Computed values

[a thermal average over PBEsol's bands (fitted to HSE06's)] K2CuP [Cmcm, no. 63]: m*_cond (electrons) = 0.44 m_e